Calculated properties

We ran hybrid DFT (HSE06) on Mg vacancy in Mg3Al2Si3O12 in Ia-3d (remark: further charges may be stable) and found that its ε(+2/0) − Ev is 0.33 eV, its Ec − ε(+2/0) is 6.72 eV, its ε(0/−2) − Ev is 1.48 eV and its Ec − ε(0/−2) is 5.57 eV.

When Si on Al's site next to interstitial N in wurtzite AlN in P63mc is calculated with DFT (r2SCAN), the ε(+2/+1) − Ev is 0.81 eV and the ε(+1/0) − Ev is 1.19 eV.

When the O vacancy (V_O) in tetragonal thulium oxide iodide in P4/nmm is calculated with DD-RSH-CAM (remark: further charges may be stable; 4f levels left out), the ε(+2/+1) − Ev is 1.79 eV, the Ec − ε(+2/+1) is 3.19 eV, the ε(+1/0) − Ev is 2.87 eV and the Ec − ε(+1/0) is 2.11 eV.

We ran hybrid DFT (HSE06) on Ca on the Ga site paired with Mg on the Ga site (Ca_Ga–Mg_Ga) in gallium mononitride and found that its ε(0/−1) − Ev is 0.38 eV, its Ec − ε(0/−1) is 2.81 eV, its ε(−1/−2) − Ev is 1.28 eV and its Ec − ε(−1/−2) is 1.92 eV.

When O vacancy in LuBi3O6 in R-3 (site 18f at 0.02 0.17 0.87) is calculated with r²SCAN with HSE06 band edges (remark: further charges may be stable), the ε(+2/0) − Ev is 2.37 eV and the Ec − ε(+2/0) is 1.09 eV.

We ran hybrid DFT (HSE06) on interstitial H in InAl3Sb4 in P-43m and found that its ε(+1/−1) − Ev is 0.70 eV and its Ec − ε(+1/−1) is 0.81 eV.

We ran r²SCAN with HSE06 band edges on As on the Se site (As_Se) in monoclinic FeSbSe in P2₁/c (remark: Its formation energy is below zero at every Fermi level, so either the crystal takes up this defect in bulk, or a competing phase that would limit it isn't listed) and found that its ε(0/−1) − Ev is 0.74 eV and its Ec − ε(0/−1) is 0.43 eV.

We ran r²SCAN with HSE06 band edges on the Cu vacancy (V_Cu) in monoclinic CuAlTeSe in Cc and found that its ε(0/−1) − Ev is 0.07 eV and its Ec − ε(0/−1) is 2.09 eV.

We ran hybrid DFT (HSE06) on interstitial H (Hᵢ) in rhombohedral Li₂ScIO₆ in R3 and found that its ε(+1/−1) − Ev is 3.35 eV and its Ec − ε(+1/−1) is 1.31 eV.

We ran DD-RSH-CAM on Zr on the Sc site (Zr_Sc) in rhombohedral ScInS₂ in R3̄m and found that its ε(+1/0) − Ev is 0.88 eV and its Ec − ε(+1/0) is 0.00 eV.

When a Te antisite on the Zn site (Te_Zn) in trigonal Zn₂TeSe in P3m1 (Wyckoff position 1b at (1/3, 2/3, 0.47)) is calculated with r²SCAN+rVV10 with HSE06 band edges, the ε(−1/−2) − Ev is 1.14 eV and the Ec − ε(−1/−2) is 0.36 eV.

When Li on the Sr site (Li_Sr) in monoclinic Sr₃ScP₃ in P2₁/c (crystallographic site 4e, x/a = 0.31, y/b = 0.74, z/c = 0.79) is calculated with hybrid DFT (HSE06), the ε(+3/−1) − Ev is 0.39 eV and the Ec − ε(+3/−1) is 1.96 eV.

When N on the O site (N_O) in triclinic KLi₄NbO₅ in P1̄ (Wyckoff position 2i (0.42, 0.71, 0.87)) is calculated with DD-RSH-CAM (remark: further charges may be stable), the ε(+3/+2) − Ev is 2.11 eV, the Ec − ε(+3/+2) is 5.49 eV, the ε(+2/+1) − Ev is 2.67 eV, the Ec − ε(+2/+1) is 4.93 eV, the ε(+1/0) − Ev is 2.93 eV and the Ec − ε(+1/0) is 4.67 eV.

We ran DD-RSH-CAM on the O vacancy (V_O) in monoclinic niobium(IV) oxide in P2₁/c (crystallographic site 4e, x/a = 0.12, y/b = 0.73, z/c = 0.4) (remark: further charges may be stable) and found that its ε(+1/0) − Ev is 0.63 eV and its Ec − ε(+1/0) is 0.50 eV.

When F on the S site (F_S) in monoclinic Se₂S in C2 is calculated with DD-RSH-CAM, the ε(+1/0) − Ev is 0.59 eV, the Ec − ε(+1/0) is 1.66 eV, the ε(0/−1) − Ev is 1.41 eV and the Ec − ε(0/−1) is 0.85 eV.

We ran r²SCAN+rVV10 with HSE06 band edges on the Mo vacancy (V_Mo) in molybdenite (moly disulfide) in P6₃/mmc (remark: The perfect crystal gains by a distortion that a defect or a carrier set off in another calculation, so it is probably unstable at 0 K, and these numbers are for the undistorted form) and found that its ε(−2/−3) − Ev is 1.43 eV and its Ec − ε(−2/−3) is 0.01 eV.

When interstitial Sb (Sbᵢ) in triclinic CsSbH₂Cl₈ in P1̄ is calculated with hybrid DFT (HSE06) (remark: further charges may be stable), the ε(+3/+2) − Ev is 0.69 eV, the Ec − ε(+3/+2) is 2.70 eV, the ε(+2/+1) − Ev is 1.27 eV, the Ec − ε(+2/+1) is 2.12 eV, the ε(+1/0) − Ev is 2.13 eV and the Ec − ε(+1/0) is 1.27 eV.

We ran hybrid DFT (HSE06) on interstitial P (Pᵢ) in β-gallium sesquioxide in C2/m and found that its ε(+5/+3) − Ev is 2.65 eV and its Ec − ε(+5/+3) is 1.56 eV.

We ran r²SCAN+rVV10 with HSE06 band edges on Te on Sb's site in Sb2Se3 in C2/m (site 4i at 0.3 0 0.86) (remark: further charges may be stable) and found that its ε(+1/−1) − Ev is 0.75 eV and its Ec − ε(+1/−1) is 0.08 eV.

When F on O's site in α-Ga4GeO8 in C2/m (site 4i at 0.16 0 0.22) is calculated with hybrid DFT (HSE06), the ε(+1/0) − Ev is 4.23 eV and the Ec − ε(+1/0) is 0.04 eV.

When Ni on W's site in WO3 in P-421m is calculated with r²SCAN with HSE06 band edges (remark: further charges may be stable; The perfect crystal gains by a distortion that a defect or a carrier set off in another calculation, so it is probably unstable at 0 K, and these numbers are for the undistorted form), the ε(−2/−3) − Ev is 1.20 eV, the Ec − ε(−2/−3) is 1.28 eV, the ε(−3/−4) − Ev is 1.48 eV and the Ec − ε(−3/−4) is 0.99 eV.

We ran r²SCAN+rVV10 with HSE06 band edges on Fe on the Li site (Fe_Li) in hexagonal Li₂Ba₂SbAs in P6̄m2 (1d position, fractional coordinates 1/3, 2/3, 0.5) and found that its ε(+1/0) − Ev is 0.64 eV and its Ec − ε(+1/0) is 0.70 eV.

When Si on the Ga site (Si_Ga) in orthorhombic MgGaF₅ in C222₁ is calculated with r²SCAN with HSE06 band edges (remark: further charges may be stable), the ε(+1/0) − Ev is 6.52 eV and the Ec − ε(+1/0) is 1.81 eV.

When the Mg vacancy (V_Mg) in tetragonal MgCd₄Se₅ in I4̄ is calculated with r²SCAN+rVV10 with HSE06 band edges (remark: further charges may be stable), the ε(−1/−2) − Ev is 1.04 eV and the Ec − ε(−1/−2) is 0.90 eV.